DFT results

Al3BN3P (Cm, No. 8) / PET-OMat-S (machine-learned potential) / unit cell volume: 182.5 Å³ / number of atoms in the cell: 16
Ba6MgZnO8 (R32) / SG4 / unit cell volume (hexagonal axes): 874.0 Å³ / number of formula units Z: 3
cubic Cs2AgSbCl6 / r2SCAN meta-GGA / unit cell volume: 1223 Å³ / number of formula units Z: 4 / volume per atom: 30.58 Å³
Y3Sc5O4 (C2) / HSEsol / cell volume: 403.8 Å³ / number of atoms in the cell: 24